DFT results

tetragonal Ca2Zn4SnGe3 [P-4m2] / r2SCAN meta-GGA / N(EF) with SOC: 0.15 per eV per atom
Sr3Au4Al7 [C2/m] / r2SCAN meta-GGA / N(EF) with SOC: 0.37 per eV per atom
Hf3Ti4 [P63/m] / r2SCAN meta-GGA / N(EF) with SOC: 0.88 per eV per atom / SOC-corrected cohesive energy: 5.20 eV per atom
tetragonal Ra2Mn3Bi2O2 [I4/mmm] / r2SCAN meta-GGA / N(EF) with SOC: 0.02 per eV per atom
SrIn2Sn2 [R-3m] / r2SCAN meta-GGA / N(EF) with SOC: 0.38 per eV per atom
monoclinic Pt2GeSi2 [P21/m] / r2SCAN meta-GGA / N(EF) with SOC: 0.32 per eV per atom
triclinic La6CoPtIn2 [P-1] / r2SCAN meta-GGA / N(EF) with SOC: 0.77 per eV per atom
Zr3Fe8Sn [R3m] / r2SCAN meta-GGA / N(EF) with SOC: 0.39 per eV per atom
tetragonal SrPt2Zn2 [I4/mmm] / r2SCAN meta-GGA / N(EF) with SOC: 0.26 per eV per atom
trigonal CePuPBr2 [P3m1] / r²SCAN+rVV10 / N(EF) with SOC: 0.69 per eV per atom
La3Pt2P4 [C2/m] / r2SCAN meta-GGA / N(EF) with SOC: 0.43 per eV per atom / SOC-corrected cohesive energy: 5.31 eV per atom
tetragonal SrRhSn [P4/nmm] / r2SCAN meta-GGA / N(EF) with SOC: 0.72 per eV per atom